At the DFT (r2SCAN) level, pyrite-type S2Zn(100) shows a surface ionization potential (IP) of 5.37 eV.

At the r2SCAN+U shifted to the HSE06 gap level, O7RaSi2V (#139) shows a refractive index at 589 nm (E ⊥ c) of 1.73 and a refractive index along the c axis at 589 nm of 1.86.

At the DFT (r2SCAN) level, P2RhRuY (#119) shows a mean atomic volume of 15.4 Å3/atom.

According to r2SCAN+rVV10, HfS2Se2Zr (#10) has a crystallographic density D_x of 5.66 g/cm^3, an energy above the lowest-energy combination of other phases of 12 meV atom⁻¹ and a cohesive energy of 5.71 eV atom⁻¹.

According to DFT (r2SCAN), Fe3O12ReSr4 (#229) has an avg. spin mag. moment per Fe (own + induced) of 4.75 Bohr magnetons.

At the MACE-MPA-0 (machine-learned potential) level, Fe6PtNi (Fm-3m) shows a bulk modulus K of 160 GPa.

According to r2SCAN+rVV10, C34H26Co2N8O10 (P-1) has a number of 3d electrons per cobalt atom in filled states of 7.2, a band center ε_3d − E_VBM of occupied Co states of -1.69 eV, a number of 2p electrons per carbon atom in filled states of 2.6, a band center ε_2p − E_VBM of occupied C states of -5.69 eV, a number of 2p electrons per oxygen atom in filled states of 4.8 and a band center ε_2p − E_VBM of occupied O states of -4.02 eV.

At the DFT (r2SCAN) level, AgIrS2 (P21/m) shows an E_f of -0.40 eV atom⁻¹.

At the r2SCAN+rVV10 level, Cs2AgTaSe4 (Fddd) shows a V_zz(Ta) of -3.20 ×10²¹ V/m², a Ta-site field-gradient asymmetry parameter of 0.57, a magnitude of e²qQ/h at the Ta site of 245 MHz, a highest zero-field quadrupole resonance frequency of the Ta nuclei of 50.7 MHz, a V_zz(Se) of 9.77 ×10²¹ V/m² and a Se-site field-gradient asymmetry parameter of 0.40.

According to DFT (r2SCAN), GeNb9Ni4 (#140) has a free-carrier plasma frequency of 2.06 eV, a r.m.s. Fermi speed of 1.59 ×10⁵ m/s, a ρλ of 20.9 ×10⁻¹⁶ Ω m², a lowest plasma frequency ω_p of 1.59 eV, a maximum plasma frequency of 2.77 eV and a resistivity–mean free path product along the best axis of 13.1 ×10⁻¹⁶ Ω m².

At the DFT (r2SCAN) level, In2LaPd5 (#71) shows a magnitude of e²qQ/h at the In site of 390 MHz and a highest zero-field quadrupole resonance frequency of the In nuclei of 65.0 MHz.

At the r2SCAN+rVV10 level, Tl9ScTe6 (I4/m) shows a number of 6s electrons per thallium atom in filled states of 1.8, a band center ε_6s − E_VBM of occupied Tl states of -5.21 eV, a number of 6p electrons per thallium atom in filled states of 1.2, a number of 3d electrons per scandium atom in filled states of 1.6, a band center ε_3d − E_VBM of occupied Sc states of -2.16 eV and a number of 5s electrons per tellurium atom in filled states of 1.7.